Computed values

When Zn5PbS5Se (P3m1, No. 156) is calculated with DFT (PBEsol), the unit-cell volume (Z = 1) is 260.2 Å³.

When Pd3PtSi4 (Amm2, No. 38) is calculated with DFT (PBEsol), the unit cell volume (16 atoms) is 225.1 Å³ and the volume per atom is 14.07 Å³.

We ran r2SCAN meta-GGA on AlGaIn2N4 (Amm2, No. 38) and found that its volume of the conventional unit cell is 209.7 Å³ and its number of formula units Z is 2.

We ran DFT (PBEsol) on Al2GaB2N5 (R3m, No. 160) and found that its volume of the unit cell (hexagonal axes, 30 atoms) is 264.9 Å³.

We ran r2SCAN meta-GGA on Zn5Se2S2Te (Imm2, No. 44) and found that its volume of the conventional unit cell is 449.2 Å³, its number of formula units Z is 2 and its volume per atom is 22.46 Å³.

When C8H2Cl4O4 (C2/m) is calculated with r2SCAN+D3(BJ), the unit cell volume is 517.8 Å³, the number of atoms in the cell is 36 and the volume per atom is 14.38 Å³.

We ran r2SCAN meta-GGA on InSr6Si2 (Immm, No. 71) and found that its cell volume V (Z = 4) is 1316 Å³.

When GaScF6 (R-3, No. 148) is calculated with SevenNet-l3i5 (machine-learned potential), the unit cell volume (hexagonal axes, 24 atoms) is 346.7 Å³.

When MgCa7 (Fm-3m, No. 225) is calculated with r2SCAN meta-GGA, the cell volume V (32 atoms) is 1288 Å³ and the volume per atom is 40.24 Å³.

We ran DFT (PBEsol) on AuAg3Mg4Sb4 (P-43m, No. 215) and found that its conventional cell volume is 270.3 Å³, its number of atoms in the cell is 12 and its volume per atom is 22.52 Å³.

When In2PTe (P4/mmm, No. 123) is calculated with PET-OMAD-S (machine-learned potential), the cell volume is 99.34 Å³ and the number of atoms in the cell is 4.

We ran r2SCAN+U+rVV10 on MnTlBr2Cl (P4/mmm, No. 123) and found that its conventional cell volume is 138.8 Å³ and its number of formula units Z is 1.

We ran PET-OMat-S (machine-learned potential) on RhPd2Cr (P4/mmm, No. 123) and found that its cell volume is 57.36 Å³, its number of formula units Z is 1 and its volume per atom is 14.34 Å³.

We ran r2SCAN-L on CaI2 (calcium diiodide) (P-3m1, No. 164) and found that its unit cell volume is 125.9 Å³ and its number of atoms in the cell is 3.

When ZrPt7Ba8Te8O48 (P312, No. 149) is calculated with r2SCANh, the unit cell volume (72 atoms) is 1111 Å³ and the volume per atom is 15.43 Å³.

When Li2GeTeO6 (R3, No. 146) is calculated with SevenNet-l3i5 (machine-learned potential), the cell volume (hexagonal axes) is 294.1 Å³ and the number of atoms in the cell is 30.

When InScSi2 (P-3m1, No. 164) is calculated with r2SCAN meta-GGA, the volume of the unit cell is 159.1 Å³ and the number of formula units Z is 2.

When CoFe3Rh2O9 (P63/mcm) is calculated with r2SCAN+U, the volume of the unit cell (Z = 2) is 322.2 Å³.

We ran r2SCAN meta-GGA on TiKS2 (R3m, No. 160) and found that its unit cell volume (hexagonal axes) is 246.9 Å³, its number of formula units Z is 3 and its volume per atom is 20.58 Å³.

When Sc3ZrSb2 (P-4m2) is calculated with DFT-LDA, the conventional cell volume (6 atoms) is 130.1 Å³.

When Mn2Sr2BaSi4O14 (C2, No. 5) is calculated with DFT (PBEsol), the unit cell volume (Z = 2) is 583.0 Å³.

When CdK4P2 (R-3m, No. 166) is calculated with SevenNet-l3i5 (machine-learned potential), the unit cell volume (hexagonal axes) is 769.2 Å³, the number of atoms in the cell is 21 and the volume per atom is 36.63 Å³.

When Ga4Pt4YLa (P4mm, No. 99) is calculated with PET-OMat-S (machine-learned potential), the unit cell volume (Z = 1) is 192.7 Å³.

When Nb2CdMgS7 (C2, No. 5) is calculated with r2SCAN meta-GGA, the unit-cell volume is 559.8 Å³, the number of formula units Z is 2 and the volume per atom is 25.44 Å³.